Computed values

With AMSET without the carriers' screening of phonons (r2SCAN's bands fitted to HSE06's, with spin-orbit coupling), we obtain for K2Se2Zn in Ibam, orthorhombic a polar optical phonon (POP) fraction of intrinsic hole scattering at 600 K of 98 %, a ratio of the maximum p-type power factor along the best axis to the worst-axis power factor at the same carrier concentration (AMSET, 600 K) of 2.4, a maximum p-type power factor along the best axis at 600 K from AMSET of 2.4 μW/(cm K²), an AMSET electrical conductivity at 600 K for a hole concentration of 10¹⁹ cm⁻³ of 1 S/cm and a μ_h (p = 10¹⁹ cm⁻³, 600 K, AMSET) of 1 cm²/(V s).
With AMSET without the carriers' screening of phonons (r2SCAN's bands fitted to HSE06's, with spin-orbit coupling), we obtain for RuSe2 in Pa-3, cubic a polar optical phonon (POP) fraction of intrinsic hole scattering at 600 K of 95 %, a ratio of the maximum p-type power factor along the best axis to the worst-axis power factor at the same carrier concentration (AMSET, 600 K) of 1.0, a maximum p-type power factor along the best axis at 600 K from AMSET of 73.3 μW/(cm K²), an AMSET electrical conductivity at 600 K for a hole concentration of 10¹⁹ cm⁻³ of 10 S/cm and a μ_h (p = 10¹⁹ cm⁻³, 600 K, AMSET) of 6 cm²/(V s).
Calculations on Ag3Cu3P2S8 in P1, triclinic with AMSET without the carriers' screening of phonons (r2SCAN's bands fitted to HSE06's, with spin-orbit coupling) yield a polar optical phonon (POP) fraction of intrinsic hole scattering at 600 K of 93 %, a ratio of the maximum p-type power factor along the best axis to the worst-axis power factor at the same carrier concentration (AMSET, 600 K) of 1.8, a maximum p-type power factor along the best axis at 600 K from AMSET of 8.3 μW/(cm K²), an AMSET electrical conductivity at 600 K for a hole concentration of 10¹⁹ cm⁻³ of 18 S/cm and a μ_h (p = 10¹⁹ cm⁻³, 600 K, AMSET) of 11 cm²/(V s).